DFT results

| Formula | Symmetry | Case | Functional | Remark | Result |
|---|---|---|---|---|---|
| SmCsSiS4 | P212121, #19 | aluminum on the silicon site | r²SCAN+rVV10 with HSE06 band edges | - | E_ZPL (electron capture, initial charge 0) 2.86 eV; reorganization energy for electron capture by the q = 0 defect 1.08 eV; average vibrational quantum for electron capture by a centre of charge 0 29 meV; Huang–Rhys factor S (lower bound, electron capture, q = 0) 37.2; classical energy barrier to non-radiative electron capture by the defect in charge state 0 0.74 eV; emission peak energy for radiative electron capture in charge state 0 1.78 eV |
| ZrO2 | P42/nmc, #137 | palladium at an interstitial site | HSE | further charges may be stable | zero-phonon line (ZPL) for hole capture at q = +1 2.96 eV; avg. phonon energy (h⁺ capture at q = +1) 54 meV; free-to-bound emission linewidth at room temperature (hole capture in charge state +1) 0.75 eV |
| YRbS2 | R-3m, #166 | yttrium vacancy defect | r²SCAN+rVV10 with HSE06 band edges | further charges may be stable | E_ZPL (electron capture, initial charge -2) 1.58 eV; reorganization energy for electron capture by the q = -2 defect 0.52 eV; average vibrational quantum for electron capture by a centre of charge -2 25 meV; Huang–Rhys factor S (lower bound, electron capture, q = -2) 21.1; classical energy barrier to non-radiative electron capture by the defect in charge state -2 0.53 eV; emission peak energy for radiative electron capture in charge state -2 1.06 eV |
| tetragonal TiBaO3 | - | copper on the titanium site | DD-RSH-CAM | further charges may be stable; By its imaginary polar vibration the perfect crystal would distort at 0 K, and these numbers are for the undistorted form | E_ZPL (electron capture, initial charge -1) 3.27 eV; reorganization energy for electron capture by the q = -1 defect 1.24 eV; average vibrational quantum for electron capture by a centre of charge -1 55 meV; Huang–Rhys factor S (lower bound, electron capture, q = -1) 22.6; classical energy barrier to non-radiative electron capture by the defect in charge state -1 0.84 eV; emission peak energy for radiative electron capture in charge state -1 2.04 eV |
| calcium ferrite-type In2SrO4 | - | antisite strontium on the indium sublattice, Wyckoff site 4c, atomic coordinates 0.07, 0.25, 0.39 | HSE | - | E_ZPL (electron capture, initial charge 0) 2.72 eV; reorganization energy for electron capture by the q = 0 defect 0.92 eV; average vibrational quantum for electron capture by a centre of charge 0 50 meV; Huang–Rhys factor S (lower bound, electron capture, q = 0) 18.4; classical energy barrier to non-radiative electron capture by the defect in charge state 0 0.87 eV; emission peak energy for radiative electron capture in charge state 0 1.80 eV |
| Ga2CaSe4 | I422, #97 | selenium vacancy defect | r²SCAN+rVV10 with HSE06 band edges | further charges may be stable | E_ZPL (electron capture, initial charge +2) 1.60 eV; reorganization energy for electron capture by the q = +2 defect 1.18 eV; average vibrational quantum for electron capture by a centre of charge +2 7 meV; Huang–Rhys factor S (lower bound, electron capture, q = +2) 158.4; classical energy barrier to non-radiative electron capture by the defect in charge state +2 0.04 eV |
| V2O5 | Cc, #9 | fluorine on the oxygen site, Wyckoff position 4a (0.39, 0.24, 0.61) | r²SCAN with HSE06 band edges | further charges may be stable | zero-phonon line (ZPL) for hole capture at q = 0 2.62 eV; Franck-Condon shift dFC for capture of a hole by a center of charge 0 0.70 eV; avg. phonon energy (h⁺ capture at q = 0) 97 meV; Huang–Rhys factor S (lower bound, hole capture, q = 0) 7.2; classical barrier height Eb for nonradiative h⁺ capture at q = 0 1.33 eV; PL band maximum ħω_max for radiative capture of a VBM hole in charge state 0 1.93 eV |
| ZnNaP | P4/nmm, #129 | phosphorus vacancy defect | r²SCAN with HSE06 band edges | further charges may be stable | zero-phonon line (ZPL) for hole capture at q = 0 1.22 eV; Franck-Condon shift dFC for capture of a hole by a center of charge 0 0.31 eV; avg. phonon energy (h⁺ capture at q = 0) 24 meV; Huang–Rhys factor S (lower bound, hole capture, q = 0) 12.8; classical barrier height Eb for nonradiative h⁺ capture at q = 0 0.68 eV; PL band maximum ħω_max for radiative capture of a VBM hole in charge state 0 0.92 eV |
| WAcTmO6 | P312, #149 | zirconium on the actinium site | r²SCAN with HSE06 band edges | further charges may be stable | zero-phonon line (ZPL) for hole capture at q = 0 3.67 eV; Franck-Condon shift dFC for capture of a hole by a center of charge 0 1.09 eV; avg. phonon energy (h⁺ capture at q = 0) 75 meV; Huang–Rhys factor S (lower bound, hole capture, q = 0) 14.4; classical barrier height Eb for nonradiative h⁺ capture at q = 0 1.54 eV; PL band maximum ħω_max for radiative capture of a VBM hole in charge state 0 2.59 eV |
| Al7BN8 | Cm | N on B's site | HSE | - | E_ZPL (electron capture, initial charge 0) 3.12 eV; reorganization energy for electron capture by the q = 0 defect 2.86 eV; average vibrational quantum for electron capture by a centre of charge 0 36 meV; Huang–Rhys factor S (lower bound, electron capture, q = 0) 78.4; classical energy barrier to non-radiative electron capture by the defect in charge state 0 0.01 eV |
| 1T-SnSeS | - | nickel on the tin site | r²SCAN+rVV10 with HSE06 band edges | - | E_ZPL (electron capture, initial charge +2) 1.23 eV; reorganization energy for electron capture by the q = +2 defect 0.78 eV; average vibrational quantum for electron capture by a centre of charge +2 15 meV; Huang–Rhys factor S (lower bound, electron capture, q = +2) 52.7; classical energy barrier to non-radiative electron capture by the defect in charge state +2 0.06 eV |
| K2Si2O5 | Cc, #9 | oxygen vacancy defect, Wyckoff position 4a (0.4, 0.08, 0.22) | r²SCAN with HSE06 band edges | further charges may be stable | zero-phonon line (ZPL) for hole capture at q = +1 3.34 eV |